Sr$_{5}$Si$_{3}$ (I4/mcm), Sr(3d) photoemission peak, reference: strontium, in space group 225 | r²SCAN | Fermi-referenced E$_{B}$: 133.18 eV | ΔBE: -1.02 eV | initial-state contribution to the core-level shift: -1.15 eV | final-state contribution to the core-level shift: 0.13 eV